According to r2SCAN+SOC, ZnInGaTe<sub>2</sub>Se<sub>2</sub> [P1] has an intrinsic carrier density at 900 K of 6e+15 cm⁻³.
According to optB88-vdW, AuPd<sub>4</sub> [I4/mmm] has a cell volume per atom of 15.9 Å^3/atom.